First-principles data

## BaSbO(BO$_{3}$) (space group #62), free holes
r2SCAN + SOC results
highest power factor over relaxation time (300 K): 28 ×10¹⁰ W/(m K² s)
highest power factor over relaxation time (600 K): 37 ×10¹⁰ W/(m K² s)
highest power factor over relaxation time (900 K): 39 ×10¹⁰ W/(m K² s)

## half-Heusler ScPdSb (space group #216), electrons as charge carriers
r2SCAN + SOC results
remark: The undoped crystal's own electrons and holes change the coefficient by 10 μV/K or more up to 10¹⁸ per cm³ at 300 K, up to 10¹⁹ at 600 K and up to 10²⁰ at 900 K, and the second set's often at heavier doping and lower temperature too. Those values, of which some even have their sign reversed, hang on the gap, and on giving electrons and holes the same relaxation time. HSE06 gives these bands a gap of 0.40 eV
highest power factor over relaxation time (300 K): 21 ×10¹⁰ W/(m K² s)
highest power factor over relaxation time (600 K): 52 ×10¹⁰ W/(m K² s)
highest power factor over relaxation time (900 K): 87 ×10¹⁰ W/(m K² s)